Simulation summary

We ran r2SCAN+rVV10 on Bi2O2Se (I4/mmm) and found that its unit-cell volume (10 atoms) is 184.0 Å³.